First-principles data

Compound & Symmetry & Case & Method & Remark & Result \\
\hline
ScCuSnS3 & P21/m & Pb substituting for Cu, 1 in 6 & PBEsol & - & calculated gap between the highest occupied and lowest unoccupied levels 0.000 eV \\
Y₂Ir₄InSn₃ & P4̄m2 & - & r2SCAN & - & unscreened Drude ħω_p 3.77 eV; smallest principal Drude plasma energy ħω_p 2.98 eV; position of the lowest plasmon resonance 13.92 eV; solar energy absorption of an opaque layer 45 %; daylight transmittance of a 10 nm film 28 %; hyperbolic window width 0.00 eV \\
AlSe & P6₃/mmc & - & r2SCAN+rVV10 & - & lattice vibrational free energy at 50 K 40 meV atom⁻¹; lattice vibrational free energy at 100 K 36 meV atom⁻¹; lattice vibrational free energy at 200 K 19 meV atom⁻¹; lattice vibrational free energy at 298 K -8 meV atom⁻¹; lattice vibrational free energy at 600 K -131 meV atom⁻¹; lattice vibrational free energy at 1000 K -353 meV atom⁻¹ \\
In₃Ga₂P₂Sb₃ & C2 & - & LMBJ & - & calculated E_g (direct) 0.853 eV \\
BaMoO₃(SeO₃) & P2₁/c & - & r2SCAN & - & absolute value of the nuclear quadrupole coupling constant of molybdenum 3.63 MHz; highest-frequency Mo NQR line 1.05 MHz; electric field gradient V_zz at Se -35.4 ×10²¹ V/m²; EFG asymmetry parameter η at the Se site 0.01 \\
NaCeP₂Se₆ & P2₁/c & - & vdW-DF3-opt2 & - & local spin moment on Ce 0.98 Bohr magnetons \\
TlSr₂NbO₆ & P2₁/c & evaluated at temperature T = 300 K & r2SCAN & - & median heat-carrier MFP 23 nm; median group velocity v_g of the heat carriers 2.6 km s⁻¹; median τ of heat-carrying phonons 7.8 ps \\
amorphous SiO2 & - & Sc on Si's site, mean over sites & r2SCAN & the same calculation in HSE06 failed its lab check; a learned potential made the glass & charge-state transition level (0/−) referenced to the VBM 1.29 eV \\
BaCaLi₂P₂ & P3̄m1 & - & r2SCAN & - & hole conductivity effective mass (directional harmonic mean) 0.277 mₑ \\
AgZnPS₄ & Pna2₁ & - & r2SCAN & - & maximum Pockels coefficient r_max 3.25 pm/V; largest product of the cubed refractive index and the Pockels coefficient 46.4 pm/V; highest n³r normalized by the relative permittivity in the field direction 5.32 pm/V \\
VSi₂/CdS(101̄0) interface & - & - & r2SCAN & - & interfacial energy σ 1.63 J m⁻² \\
K₂Zr(BO₃)₂ & R3̄m & missing zirconium atom & r2SCAN with HSE06 band edges & - & zero-phonon energy for electron capture at a centre of charge -3 2.37 eV; relaxation energy for electron capture in charge state -3 1.33 eV; average phonon energy ⟨ħω⟩ for electron trapping at a defect of charge -3 98 meV; configuration-coordinate crossing-point barrier for electron capture by the -3 charge state 0.20 eV; vertical emission energy for radiative electron capture by the -3 state 1.04 eV; spectral width of the emission at T = 300 K (e⁻ capture, initial q = -3) 0.87 eV \\
Ba₄SbPO & I4mm & electrons in the conduction band & r2SCAN with spin–orbit coupling & The undoped crystal's own electrons and holes change the coefficient by 10 μV/K or more up to 10¹⁸ per cm³ at 900 K, and the second set's often at heavier doping and lower temperature too. Those values hang on the gap, and on giving electrons and holes the same relaxation time. r2SCAN usually makes a gap too narrow. HSE06 gives these bands a gap of 1.07 eV & Seebeck coefficient at 900 K and a carrier concentration of 1e+18 cm⁻³ -471 uV/K; Seebeck coefficient at 900 K and a carrier concentration of 1e+19 cm⁻³ -317 uV/K; Seebeck coefficient at 900 K and a carrier concentration of 1e+20 cm⁻³ -148 uV/K \\
MgSnN2 & I-42d & interstitial H & r2SCAN with HSE06 band edges & - & charge-state transition level (+/0) referenced to the VBM 2.15 eV; charge-state transition level (+/0) under the CBM 0.03 eV \\
CuNb₁₃O₃₃ & C2/m & valence-band holes & r2SCAN with spin–orbit coupling & The undoped crystal's own electrons and holes change the coefficient by 10 μV/K or more up to 10¹⁹ per cm³ at 900 K, and the second set's often at heavier doping and lower temperature too. Those values, of which some even have their sign reversed, hang on the gap, and on giving electrons and holes the same relaxation time. r2SCAN usually makes a gap too narrow. HSE06 gives these bands a gap of 1.95 eV; The holes are so heavy that they may hop rather than move in bands, which the calculation assumes & Seebeck coefficient at 900 K and a carrier concentration of 1e+18 cm⁻³ -167 uV/K; Seebeck coefficient at 900 K and a carrier concentration of 1e+19 cm⁻³ 451 uV/K; Seebeck coefficient at 900 K and a carrier concentration of 1e+20 cm⁻³ 287 uV/K; Seebeck coefficient at 900 K and a carrier concentration of 1e+21 cm⁻³ 84 uV/K \\
Ca₃TmSb₃ & Cc & - & r2SCAN+rVV10 & 4f levels left out & energy above the convex hull 0.0 meV atom⁻¹; D_calc 5.37 g/cm3; DFT+SOC formation energy -1.270 eV atom⁻¹ \\
TaVCo₂ & P4/mmm & - & r2SCAN & - & small-sphere absorption in water over the 400–700 nm range 7.9 μm²/μm³; small-sphere absorption in water over the 700–1350 nm range 4.8 μm²/μm³ \\
FeAsO₂Cl & P2₁/m & - & r2SCAN+U & - & energy above the convex hull 77 meV atom⁻¹; D_calc 4.34 g/cm3 \\
Sr₂CdZnO₂Se₂ & P3m1 & - & HSE06 & - & calculated electronic band gap 2.61 eV \\
ZnWO₄(010) covered by Ag(001) & - & - & r2SCAN+rVV10 & this method failed a lab check: a work of adhesion's change between two substrates & work of separation W_sep 0.68 J m⁻²; work of adhesion W_ad (at most 2γ_metal) 0.68 J m⁻²; Young–Dupré contact angle 118 deg \\
YTi5N4 & C2/m & - & r2SCAN & - & ΔE_f -1.49 eV atom⁻¹ \\
1T-ZrTe2 & P-3m1 & Te 3d5/2 core level & HSE06 & - & binding energy below the Fermi energy 569.26 eV \\
Pd₃Bi₂Se & C2/c & - & r2SCAN & - & density of electronic states at ε_F 0.36 per eV per atom \\
ScZrN & P6̄m2 & - & r2SCAN+rVV10 & - & modulus of elasticity in shear 69 GPa; Young's modulus 176 GPa \\
RbAs₄F₁₃ & I4̄ & - & r2SCAN & - & absolute value of the nuclear quadrupole coupling constant of arsenic 203 MHz; highest-frequency As NQR line 101 MHz \\
zinc-blende SiGe & F-43m & P on Ge's site next to a vacancy of Si, an ordered alloy & HSE06 & - & pair binding energy for Fermi level at the valence band maximum (energy cost of separating the pair) 0.60 eV; pair binding energy for Fermi level in the middle of the gap (energy cost of separating the pair) 1.08 eV; pair binding energy for Fermi level at the conduction band minimum (energy cost of separating the pair) 1.59 eV; pair binding energy for neutral pair from neutral constituents (energy cost of separating the pair) 1.72 eV \\
BaPd₄B & Pnma & - & r2SCAN & - & stiffness matrix element C11 163 GPa; stiffness matrix element C12 70.3 GPa; stiffness matrix element C13 88.6 GPa; stiffness matrix element C22 171 GPa; stiffness matrix element C23 68.4 GPa; stiffness matrix element C33 157 GPa \\
ScFeGe & P6̄2m & (112̄1) facet & r2SCAN & - & surface energy γ 1.55 J m⁻² \\
Ca₂Rh & Fm3̄m & neutral missing calcium atom, Ca-rich conditions & r2SCAN & - & energy of formation 1.33 eV \\
KRhCd₃ & Imma & - & r2SCAN+rVV10 & - & D_calc 5.87 g/cm3; energy relative to competing phases 73 meV atom⁻¹; cohesive energy E_c 2.23 eV atom⁻¹; density of states at the Fermi energy 0.30 per eV per atom \\
Sr₂Ga₃ & Cmcm & neutral missing gallium atom (site 2 of 3), 50-atom cell, Sr-rich growth conditions & SevenNet-0 (machine-learned potential) & - & energy of formation 0.40 eV \\
Ca₃TeS₂ & P3̄m1 & - & r2SCAN+rVV10 & - & number of 5s electrons per tellurium atom in filled states 1.8; VBM-referenced center of mass of the occupied Te 5s partial DOS -10.23 eV; number of 5p electrons per tellurium atom in filled states 5.4; VBM-referenced center of mass of the occupied Te 5p partial DOS -1.75 eV; number of 3p electrons per sulfur atom in filled states 5.4; VBM-referenced center of mass of the occupied S 3p partial DOS -2.75 eV \\